DFT results

Q: What does r²SCAN give for wurtzite-stannite Cu2HgGeS4?
A: The electron density-of-states effective mass is 0.10 m0, the 300 K effective density of conduction-band states NC is 8.3e+17 cm^-3, the energy of the next conduction band above the lowest one is 0.65 eV, the effective mass of holes is 1.1 m0, the hole density-of-states effective mass is 1.3 m0 and the effective density of states in the valence band at 300 K is 3.8e+19 cm^-3.

Task: estimate the rVV10 result for C11H7AuIN (space group P-1) (at 8 GPa).
Answer: lowest optical-branch frequency at the BZ center (negative for an imaginary mode) 28.17 cm-1

Task: estimate the r2SCAN+rVV10 with HSE06 band edges result for interstitial Te in CaAl2Te4 (space group P4/nbm) (in the growth that favours it most).
Answer: defect formation energy of the +2 charge state for EF at the valence band edge -0.68 eV, defect formation energy of the +1 charge state for EF at the valence band edge 0.44 eV, defect formation energy of the 0 charge state for EF at the valence band edge 1.66 eV, defect formation energy of the -1 charge state for EF at the valence band edge 3.40 eV and defect formation energy of the -2 charge state for EF at the valence band edge 5.47 eV

Task: estimate the PET-MAD-S 1.6 (machine-learned potential) result for the La-Zn-In compound La3ZnIn2 (space group P4/mmm) (biaxially strained by +2.25% in the (001) plane) (remark: without LO-TO splitting).
Answer: highest phonon wavenumber at q = 0 (without LO–TO splitting) 112 cm-1